Calculated properties

formula  space group  functional  shear modulus μ [GPa]  E [GPa]  Poisson's ratio (μ)  volumetric mass density [g cm⁻³]  bulk modulus B [GPa]  universal anisotropy factor A$_{U}$
Ag$_{2}$V$_{3}$TeS$_{6}$  Pm  DFT-r2SCAN  41.0  102  0.24  5.27  62.0  1.1